crystal; symmetry; system; theory; remark; result
cubic Ba2IrPtZn6; Fm-3m, #225; -; r2SCAN meta-GGA; -; "bare intraband plasma frequency ħω_p 3.71 eV; lowest-energy plasmon 10.65 eV; solar absorptance of an opaque sample 62 %; light transmittance τv of a 10 nm layer 41 %; mean ε2 over 800–2500 nm (interband only, no Drude term) 5.5"
rhombohedral beryllium monosulfide (BeS); R3m, #160; -; r2SCAN meta-GGA; signs depend on the cell's orientation; "frequency-doubling coefficient d33 3.22 pm/V; frequency-doubling coefficient d22 1.74 pm/V; frequency-doubling coefficient d31 -1.49 pm/V"
hafnium zirconate (HfZrO4); Pc, #7; oxygen–zirconium divacancy, ordered alloy phase; HSE06 hybrid DFT; the host may rearrange around v_O–v_Zr(+1); total magnetic moment in charge state +1 1 μB
orthorhombic IrNi5TaTi; Pmm2, #25; -; SCAN; doubtful: the average over energy may be far from the value at the Fermi level itself, and can even change the other way; electronic density of states near the Fermi level (within about 0.2 eV) 0.294 states/eV per atom
hexagonal indium monobismuthide (InBi); P63/m, #176; -; r2SCAN+rVV10; -; "L* (CIELAB colour) 90; a* coordinate in CIELAB color space -1; CIELAB b* 0.00; C* value in CIELAB color space 1"
trigonal HfNbS3Te; P3m1, #156; uniaxial [1-100] strain of -1.5%; r2SCAN+rVV10; -; average lateral strain 0.343 %
Hf5TaCo6; Immm; -; r2SCAN meta-GGA; -; "volume magnetization μ0M 0.42 T; spin polarisation at the Fermi level 68 %"
LiAc2HS3; Immm; -; r2SCAN meta-GGA; -; "convex hull distance ΔE_hull 50 meV/atom; cohesive energy per atom 4.81 eV per atom; crystallographic density Dx 6.17 g/cm3; formation enthalpy with spin-orbit coupling -1.971 eV per atom"